DFT results

r²SCAN gives a nickel dopant on a germanium site in Cu2Sb-type MnAlGe (space group P4/nmm) (12.5% Ni) a density of states within about 0.4 eV of the Fermi level of 0.387 states/eV per atom, a spin polarisation near the Fermi level of -0.27 %, a net spin moment of the cell of 18.34 μB and a largest spin moment on one atom of 2.523 μB.
r2SCAN+U+rVV10 shifted to the HSE06 gap gives AgFe₂I₂Br₆ (space group P1̄) a calculated onset above band gap of 0.00 eV, an onset of direct absorption at 10 per μm of 1.10 eV, a direct absorption at 589 nm of 22 per μm and an efficiency of an ideal solar cell 0.5 μm thick by direct absorption of 33.0 %.
r2SCAN+rVV10 predicts that AuCH5SBr3 (space group P1) has a calculated band gap of 0.00 eV.
r2SCAN+rVV10 predicts that Rb₂PrCl₅ (space group Pnma) has a mean Bader charge (Rb) of 0.86 e, a mean Bader charge (Pr) of 2.17 e and a mean Bader charge (Cl) of -0.78 e.
GGA-PBEsol gives Ba₄BiSb₃O₁₀ (space group P1) (remark: doubtful: two programs disagree under PBEsol) a mean electron mass of 0.85 m_e.
r²SCAN gives La₅Sn₃S (space group P6₃/mcm) a Curie temperature of 72 K, a mean field temperature of 104 K, a Curie Weiss temperature of 104 K and a magnon bandwidth of 213 meV.
r2SCAN+SOC predicts that CsRbPbBrI₃ (space group Imm2) (remark: doubtful: the cell and its end members may not have kept one structure) has an energy of mixing from Cs2PbBrI3 and Rb2PbBrI3 in the Immm structure of 0.478 meV/atom.
r²SCAN gives a Sc₂Ni₂Sn(201) slab (space group P4/mbm) (top layer Ni, then Sc) a work function of 3.82 eV.
r2SCAN+rVV10 gives CsScCl₄ (space group Pbcn) a mean electron mass of 33.00 m_e.
r²SCAN predicts that CoCuSb2 (space group P-3m1) has a field gradient Vzz (Co) of 1.06 ×10²¹ V/m², a field gradient's asymmetry (Co) of 0.00, a quadrupole coupling size (Co) of 10.8 MHz, a highest NQR line (Co) of 2.31 MHz, a field gradient Vzz (Cu) of -4.89 ×10²¹ V/m² and a field gradient's asymmetry (Cu) of 0.00.
r²SCAN predicts that AgCu₂SiSe₄ (space group I4̄2m) (remark: metallic, and in good metals electrons carry most of the heat) has a bulk over shear modulus of 3.71, a longitudinal sound speed of 4.09 km/s, a transverse sound speed of 1.82 km/s, a mean sound speed of 2.05 km/s, a Debye temperature of 219 K and a minimum lattice thermal conductivity of 0.55 W/(m K).
HSE06 gives Rb3CeNp2S6 (space group C2/m) a calculated least direct gap of 1.82 eV.
r²SCAN predicts that Sr₃Ta₂O₈ (space group C2/c) has a highest polar longitudinal frequency of 778 cm-1.
rVV10 gives MnSiO3 (space group P21/c) an energy of formation of -2.31 eV/atom. As measured, MnSiO3 (rhodonite, P-1) has a formation enthalpy of -1319 kJ/mol (298.15 K).
WC predicts that a KLiO(001) slab (space group Cmce) (9.6 Å film) has a calculated smallest direct gap of 2.126 eV.
HSE06 + spin-orbit coupling gives conduction-band electrons in Ba₇Pd(BO₃)₆ (space group R3̄) (remark: The electrons are so heavy that they may hop rather than move in bands, which the calculation assumes) a Seebeck coefficient at 600 K (doping 1e+18 per cm³) of -782 μV/K, a Seebeck coefficient at 600 K (doping 1e+19 per cm³) of -584 μV/K, a Seebeck coefficient at 600 K (doping 1e+20 per cm³) of -385 μV/K and a Seebeck coefficient at 600 K (doping 1e+21 per cm³) of -177 μV/K.
r²SCAN gives Li2SeO4 (space group R-3) (at 300 K) a lattice thermal conductivity of 4.2 W/(m K), an isotopically pure lattice thermal conductivity of 4.2 W/(m K), a lattice thermal conductivity in 100 nm grains of 2.8 W/(m K), a lattice thermal diffusivity of 1.8 mm²/s, an isochoric heat capacity of 2.34 MJ/(m³ K) and a heat capacity weighted anharmonic linewidth percent of frequency of 2.1.
r²SCAN gives La2Co3ZnGe4 (space group P-4m2) a density of 7.61 g/cm³.
GW (G₀W₀@r2SCAN) gives W₂Mo₂SeTe₇ (space group P3m1) (+2% uniaxial strain along [1-100], other dimensions held) a calculated smallest direct gap of 0.758 eV.
r2SCAN+rVV10 predicts that CaSe (space group P63/mmc) has a volume of 26.1 Å³/atom.
strained cells' stresses (r2SCAN+rVV10) predicts that Sr₄BiNTe (space group P4/nmm) (temperature: 600, carriers: holes, doping: 19) has a longitudinal modulus, as AMSET was given it of 73 GPa.
r2SCAN with HSE06 band edges predicts that Al on Mg's site in Mg2GeO4 (space group Fd-3m) (in the growth that favours it most) (remark: further charges may be stable) has a formation energy with Fermi level in mid gap of -0.56 eV.
r²SCAN predicts that a Rh₂CoSn(112) slab (space group I4/mmm) (top layer Rh₂CoSn, then Rh₂CoSn) has an outer atoms move out from slab middle (Co) of -0.04 Å, an outer atoms move out from slab middle (Rh) of -0.14 Å and an outer atoms move out from slab middle (Sn) of 0.17 Å.
rev-vdW-DF2 gives Ca₂MgPAs (space group Cmc2₁) (remark: doubtful: it includes the strain energy of another functional's geometry) an energy of formation of -1.12 eV/atom.